According to r²SCAN+rVV10 and r²SCAN, Ba4As2O [I4mm] has an elastic stiffness constant C11 of 75.5 GPa, an elastic stiffness constant C12 of 24.6 GPa, an elastic stiffness constant C13 of 27.6 GPa, an elastic stiffness constant C33 of 68.2 GPa, an elastic stiffness constant C44 of 17.1 GPa and an elastic stiffness constant C66 of 23.5 GPa.
At the r²SCAN, harmonic level, Sc6MoO12 [R-3] shows a r²SCAN maximum phonon frequency ω_max of 808 cm-1, an ω_min at cell-doubling q-points (r2SCAN, negative if imaginary) of 68 cm-1, a band-edge frequency ratio f_upper/f_lower of the first phononic bandgap calculated with r2SCAN (1 if no gap exists) of 1.04 and a volumetric lattice heat capacity C_V/V at 298 K from r2SCAN harmonic phonons of 2.761 MJ/(m³·K).
According to DFT-r2SCAN, BaAgO2 [Cmcm] has a Fermi-level DOS projected onto Ag 4d orbitals (per eV per Ag atom) of 0.23, a Fermi-level DOS projected onto Ba 5d orbitals (per eV per Ba atom) of 0.018 and a Fermi-level DOS projected onto O 2p orbitals (per eV per O atom) of 0.17.
At the r²SCAN+rVV10 level, Ba5Sb3F [I4/mcm] shows an occupation n_2p per F atom of 5.6 and a F 2p-band center vs. VBM (occupied states) of -6.68 eV.
According to r²SCAN+rVV10, the CaCrO4(101) (I41/amd)/WSe2(0001) (P63/mmc) interface has a separation work of 0.339 J/m2, a shortest nearest-neighbour distance across the interface of 3.08 angstrom and an interface dipole (ID) of -0.167 eV.
At the r²SCAN+rVV10 level, a (11-2) slab of Cs2Sb3Te6 [C2/m] shows a γ_surf of 0.3 J/m2.
At the DFT-r2SCAN level, BaHfZn4 [P6/mmm] shows a formation enthalpy of -0.3 eV atom⁻¹.
According to MACE-MPA-0 (machine-learned potential), BaNi3O4 [Cmmm] (with the lattice vectors of BaCu3O4) has a min. optical phonon freq. at Γ (imag. as negative) of 70.32 cm-1.
According to DFT-r2SCAN, LiTb5Sn3 [P63/mcm] has a zz component of the Li electric-field-gradient tensor in its principal axis system of -0.05 ×10²¹ V/m², a quadrupole asymmetry parameter for lithium of 0.00, a magnitude of the Li quadrupole coupling constant of 0.049 MHz, a highest zero-field quadrupole resonance frequency of the Li nuclei of 0.025 MHz, a zz component of the Sn electric-field-gradient tensor in its principal axis system of -3.76 ×10²¹ V/m² and a quadrupole asymmetry parameter for tin of 0.11.
According to PET-OMat-S (machine-learned potential), LuIn2GaO6 [P-6m2] has a C44 of 64.32 GPa, a Poisson's ratio (Voigt–Reuss–Hill average) of 0.336, a polycrystalline longitudinal elastic wave velocity v_l of 5.603 km/s, a polycrystalline transverse sound velocity of 2.788 km/s and a Debye temperature from elastic constants of 394.1 K.
At the DFT-HSE06 level, AgCuBi2O2Se2 [P-4m2] shows a formation enthalpy of -0.7 eV atom⁻¹.
According to r²SCAN+rVV10, KNa3Pa2Se6 [C2/m] has a distance to the convex hull of 60 meV atom⁻¹, a cohesive energy of 4.40 eV atom⁻¹, a ρ of 5.26 g/cm³ and a spin-orbit-corrected formation energy per atom of -1.539 eV atom⁻¹.
At the DFT-r2SCAN level, PrBi2O4I [P4/mmm] shows an rms displacement of I along c at 298 K of 0.132 angstrom and a root-mean-square displacement of iodine perpendicular to the c axis at 298 K of 0.116 angstrom.
At the r²SCAN+U level, Ba3MnHf2O9 [P-3m1] (at T = 300 K) shows an intragrain lattice thermal conductivity along a for a grain size of 100 nm of 5.0 W/mK, a κ_L along b in a single 100 nm grain of 5.0 W/mK and a single-grain lattice thermal conductivity κ_l (c axis, 100 nm grain) of 4.8 W/mK.
According to r²SCAN+U, SrMnSbO6 [P312] has a volume-normalized absorption cross section of a small nanosphere in water (400–700 nm) of 2.4 μm²/μm³ and a volume-normalized absorption cross section of a small nanosphere in water (700–1350 nm) of 8.2 μm²/μm³.
At the DFT-r2SCAN level, Ba2ZnGa3 [Fmmm] shows a Drude plasma energy ħΩ_p of 2.99 eV, a Fermi-surface rms average of v_F of 4.02 ×10⁵ m/s, a ρ_0 × λ of 26.8 ×10⁻¹⁶ Ω m², a ħω_p,min of 1.32 eV, an ω_p,max of 3.59 eV and a product of resistivity and electron mean free path along the most favourable axis of 19.0 ×10⁻¹⁶ Ω m².
According to r²SCAN+rVV10 shifted to the HSE06 gap, C8H6Br2CdN4 [Cmcm] has a photon energy hν at the 1 per micron onset of direct absorption of 3.15 eV, a theoretical offset of the absorption onset above the band gap of 0.36 eV, a photon energy hν at the 10 per micron onset of direct absorption of 4.34 eV, an α_dir(589 nm) of 0.00 per μm and an ideal solar cell efficiency η (thickness L = 0.5 μm, direct absorption) of 3.5 %.
At the DFT-r2SCAN level, La4C7 [P21/c] shows a mean Bader charge on lanthanum atoms of 1.77 e and a mean Bader charge on carbon atoms of -1.01 e.
According to DFT-r2SCAN, ZnGa2SiAs4 [I-42m] (remark: signs depend on the cell's orientation) has a Pockels coefficient r63 of 2.47 pm/V and a Pockels coefficient r41 of 2.44 pm/V.
According to DFT-r2SCAN, the (021) surface of Be6B2S [Immm] has a γ_surf of 1.2 J/m2.
According to r²SCAN+rVV10, Na3Eu3Bi2Sb [P-62m] has a V/N of 31 Å³/atom.
According to DFT-r2SCAN, Cu2Au3Sn [Cmmm] has a bulk modulus K of 128 GPa.
At the DFT-r2SCAN level, CsAlC2S6 [R-3] shows a formation enthalpy of -0.4 eV atom⁻¹.
At the DFT-r2SCAN level, 4H-aluminium nitride (at T = 600 K) shows an upper cut-off frequency enclosing 50% of the integrated spectral thermal conductivity κ(ω) of 216 cm-1 and an upper cut-off frequency enclosing 90% of the integrated spectral thermal conductivity κ(ω) of 435 cm-1.
At the r²SCAN + spin-orbit coupling level, Co4Zn5 [I4/mmm] shows an orbital moment μ_L of Co for spins parallel to the c axis of 0.065 Bohr magnetons and an orbital magnetic moment of cobalt with spins along the a axis of 0.071 Bohr magnetons.
At the DFT-HSE06 level, a Ru substitutional on Nb (Ru_{Nb}) in amorphous Nb2O5 (remark: this method missed its lab check; a learned potential made the glass) shows a standard deviation over sites of the vertical charge transition level above the VBM, charge -3 to -2 of 0.29 eV.
At the DFT-r2SCAN level, Er2CdS4 [Fd-3m] shows a √⟨u²⟩ per Cartesian component for Er at 0 K of 0.036 angstrom, a √⟨u²⟩ per Cartesian component for Cd at 0 K of 0.043 angstrom and a √⟨u²⟩ per Cartesian component for S at 0 K of 0.051 angstrom.
At the DFT-r2SCAN level, the Sr5Ge3/SiGe(100) interface shows an energy per unit interface area of -0.116 J/m2.
At the r²SCAN with HSE06 band edges level, the Hf2Cu/ZnO(0001) interface (remark: this method failed its lab check) shows an n-SBH of -0.05 eV and a p-SBH of 2.55 eV.
At the r²SCAN + spin-orbit coupling level, electron transport in Ag2GaAlO4 [P-3m1] shows a thermopower S with 1e+18 carriers/cm³ at 900 K of -540 μV K⁻¹, a thermopower S with 1e+19 carriers/cm³ at 900 K of -344 μV K⁻¹ and a thermopower S with 1e+20 carriers/cm³ at 900 K of -161 μV K⁻¹.
At the r²SCAN with HSE06's shift level, amorphous Ta69Zr31 oxide (remark: a learned potential made the glass) shows a theoretical optical gap E_opt from Tauc extrapolation of 4.843 eV and a refractive index at a wavelength of 633 nm of 2.128.
At the r²SCAN+rVV10 level, amorphous Si50Al25Ti25 oxide (remark: a learned potential made the glass) shows a mass density of 2.66 g/cm³.